Simulation summary

- Ru2Rh intermetallic (No. 187): hybrid DFT (HSE06) average DOS within approximately ±0.2 eV of the Fermi level 0.695 states/eV per atom
- YHfGa6 intermetallic (No. 123): hybrid DFT (HSE06) (remark: doubtful) average DOS within approximately ±0.2 eV of the Fermi level 0.158 states/eV per atom
- ordered Sn0.5Si0.5As (No. 122): DFT-LDA average DOS within approximately ±0.2 eV of the Fermi level 0.141 states/eV per atom
- titanium molybdenum gallium carbide (TiMo3Ga2C2) (No. 156): DFT (r2SCAN) average DOS within approximately ±0.2 eV of the Fermi level 0.421 states/eV per atom
- niobium chromium osmium boride (Nb4CrOsB4) (No. 83): SCAN+rVV10 average DOS within approximately ±0.2 eV of the Fermi level 0.422 states/eV per atom
- MnCo7 intermetallic (No. 187): DFT (PBEsol) (remark: doubtful) average DOS within approximately ±0.2 eV of the Fermi level 0.936 states/eV per atom, spin polarization around the Fermi energy -35.56 %, shear modulus (VRH average) 128.9 GPa, Hill Young's modulus E_H 325.1 GPa, C11 409.1 GPa, C12 158.0 GPa
- nickel molybdenum oxide (NiMoO3) (No. 148), +2% biaxial strain in the (0001) plane, other dimensions held: r2SCAN+rVV10 average DOS within approximately ±0.2 eV of the Fermi level 0.347 states/eV per atom, spin polarization around the Fermi energy 63.48 %, largest local spin magnetic moment μ_spin 1.511 μB, E_strain 11.44 meV/atom, half-trace of the in-plane stress tensor (compression negative) 8.476 GPa
- AsAuTe4 (No. 12), (010) facet, 8.4 Å film: BLYP average DOS within approximately ±0.2 eV of the Fermi level 0.481 states/eV per atom